First-principles data

Within rev-vdW-DF2, rhombohedral GeP (R3̄m) is found to have a cell volume (hexagonal axes) of 260.4 Å³ and a number of formula units Z of 6.
orthorhombic NaOsO₃ (Cmcm) was studied in DFT (r2SCAN), where its cell volume equals 221.6 Å³ and its number of formula units Z equals 4.
Sr2La8Si5CO26 (P1) was studied in DFT (r2SCAN), where its cell volume equals 581.3 Å³ and its number of atoms in the cell equals 42.
trigonal RbAlMo₂O₈ (P3̄m1) was studied in DFT (r2SCAN), where its cell volume equals 200.4 Å³ and its number of formula units Z equals 1.